## Ir2PtZn4 (#65)
DFT (r2SCAN) results
formation energy per atom: -0.3 eV/atom